Calculated properties

At the r2SCAN meta-GGA level, GaSiS (space group R-3m, No. 166) shows a total magnetic moment per formula unit of 0.00 μB.